r²SCAN run on GeSe2 in Fdd2, (111) surface (remark: perhaps lowered by a distortion) finished: surface formation energy = 0.19 J m⁻²
r²SCAN run on TiNb4C4(201) surface in C2/m finished: surface formation energy = 2.32 J m⁻²
r²SCAN run on GeSeS in I212121, (011) surface finished: surface formation energy = 0.45 J m⁻²
HSE06 run on CaZn3Ge2 in C2/m, (100) surface, 21.5 Å film (remark: doubtful: it includes the strain energy of another functional's geometry) finished: surface formation energy = 0.90 J m⁻²